Computed values

DFT-PBEsol predicts that CdZn5O6 (space group P3m1) has a conventional cell volume of 148.9 Å³, a number of atoms in the cell of 12 and a volume per atom of 12.41 Å³.
DFT (r2SCAN) predicts that Ti6IrPd (space group I4/mmm) has a unit cell volume (Z = 2) of 255.8 Å³ and a volume per atom of 15.99 Å³.